DFT results

Compound & Symmetry & Method & Result \\
\hline
Ti$_{4}$CN$_{3}$ & Cmmm & DFT (PBEsol) & volume of the conventional unit cell 151.0 Å³; number of formula units Z 2; volume per atom 9.436 Å³ \\
Ba$_{4}$PbF$_{10}$ & I4/mmm & r2SCAN meta-GGA & volume of the conventional unit cell 578.4 Å³; number of formula units Z 2 \\
Sr2ScNbO6 & Fm-3m & MACE-MPA-0 (machine-learned potential) & volume of the conventional unit cell (40 atoms) 550.2 Å³; volume per atom 13.76 Å³ \\
PbGe$_{4}$Se$_{3}$Te$_{2}$ & I4mm & DFT-LDA & volume of the conventional unit cell 496.0 Å³; number of atoms in the cell 20 \\
fcc copper & - & DFT-LDA & volume of the conventional unit cell (4 atoms) 43.51 Å³; volume per atom 10.88 Å³ \\
Fe$_{2}$Ni$_{3}$Ir$_{5}$ & C2/m & r2SCAN meta-GGA & volume of the conventional unit cell (Z = 2) 255.8 Å³ \\
hexagonal CsMgBr3 & P63/mmc & r²SCAN+rVV10 & volume of the conventional unit cell (10 atoms) 318.0 Å³ \\
diopside (calcium magnesium metasilicate) & C2/c & r²SCAN+rVV10 & volume of the conventional unit cell 434.8 Å³; number of atoms in the cell 40; volume per atom 10.87 Å³ \\
Ca2In & I4/mmm & OFR2 & volume of the conventional unit cell (6 atoms) 192.3 Å³; volume per atom 32.04 Å³ \\
Ge2ZrHfO6 & P4/mmm & DFT (PBEsol) & volume of the conventional unit cell 135.0 Å³; number of formula units Z 1 \\
InGa$_{2}$P$_{2}$As & Imm2 & GFN1-xTB (tight binding) & volume of the conventional unit cell (12 atoms) 283.6 Å³ \\
Mg$_{2}$Al$_{2}$S$_{5}$ & P-3m1 & r2SCAN meta-GGA & volume of the conventional unit cell 182.1 Å³; number of formula units Z 1 \\
ZrIn$_{3}$ & I4/mmm & MS-PBEl & volume of the conventional unit cell 178.5 Å³; number of formula units Z 2; volume per atom 22.31 Å³ \\
MnCl$_{2}$ (manganese dichloride) & Pbcn & r²SCAN+U+rVV10 & volume of the conventional unit cell 261.8 Å³; number of atoms in the cell 12 \\
Sn2Ge5C & Cmm2 & PET-MAD-S 1.6 (machine-learned potential) & volume of the conventional unit cell 357.0 Å³; number of formula units Z 2 \\
α-tin & Fd-3m & DFT (PBEsol) & volume of the conventional unit cell 279.8 Å³; number of atoms in the cell 8 \\
CaFeF6 & P-1 & r²SCAN+U & volume of the conventional unit cell 110.3 Å³; number of atoms in the cell 8 \\
AgAl$_{4}$ & I4/mmm & HISS & volume of the conventional unit cell (Z = 2) 164.2 Å³ \\
Ni3Te2 & Cmcm & r2SCAN meta-GGA & volume of the conventional unit cell 326.6 Å³; number of atoms in the cell 20 \\
B2 KCl & Pm-3m & PBE+D4 & volume of the conventional unit cell (Z = 1) 54.51 Å³ \\
open-framework silicon (Si24) & - & r2SCAN meta-GGA & volume of the conventional unit cell 520.9 Å³; number of atoms in the cell 24 \\
Mg$_{6}$AuGa$_{2}$ & P-62m & r2SCAN meta-GGA & volume of the conventional unit cell 176.7 Å³; number of atoms in the cell 9; volume per atom 19.63 Å³ \\
BaNdGaO$_{4}$ & P2$_{1}$2$_{1}$2$_{1}$ & HSEsol & volume of the conventional unit cell (Z = 4) 401.2 Å³ \\
Rh$_{4}$CoAl$_{5}$ & P4/mmm & r2SCAN meta-GGA & volume of the conventional unit cell (Z = 1) 128.6 Å³ \\
Ti$_{3}$C$_{2}$P & P6$_{3}$/mmc & HSE06 hybrid DFT & volume of the conventional unit cell (Z = 2) 138.5 Å³ \\
cyclohexasulfur (sulphur) & - & PET-OMAD-S+D3(BJ) (machine-learned potential) & volume of the conventional unit cell (hexagonal axes) 359.7 Å³; number of atoms in the cell 18; volume per atom 19.98 Å³ \\
GeSc$_{2}$Te$_{4}$ & R3m & rVV10 & volume of the conventional unit cell (hexagonal axes, 21 atoms) 641.3 Å³; volume per atom 30.54 Å³ \\
Ag2PdSnO4 & I-4m2 & DFT (PBEsol) & volume of the conventional unit cell 202.4 Å³; number of atoms in the cell 16 \\
ScTi$_{3}$S$_{6}$ & C2/m & r2SCAN meta-GGA & volume of the conventional unit cell 376.2 Å³; number of formula units Z 2 \\
CaCl2-type RuO2 & Pnnm & MACE-MPA-0 (machine-learned potential) & volume of the conventional unit cell (6 atoms) 65.84 Å³; volume per atom 10.97 Å³ \\
LiCaPb & P-6m2 & PET-OMat-S (machine-learned potential) & volume of the conventional unit cell 236.8 Å³; number of atoms in the cell 9; volume per atom 26.31 Å³ \\
BaLa$_{2}$Au & P4mm & r2SCAN meta-GGA & volume of the conventional unit cell 145.0 Å³; number of formula units Z 1 \\